Q: What does TPSS give for body-centered cubic Au?
A: The unit cell volume is 35.06 Å³ and the number of atoms in the cell is 2.

Task: estimate the SevenNet-l3i5 (machine-learned potential) result for BaPdInSn2 in #107.
Answer: unit cell volume (Z = 2) 280.8 Å³ and volume per atom 28.08 Å³

Q: What does PET-MAD-S 1.6 (machine-learned potential) give for SnGeSi4 in #20?
A: The unit cell volume is 546.7 Å³, the number of formula units Z is 4 and the volume per atom is 22.78 Å³.

Task: estimate the r²SCAN+rVV10 result for Y4CoAt5 in #12.
Answer: unit cell volume (Z = 2) 695.6 Å³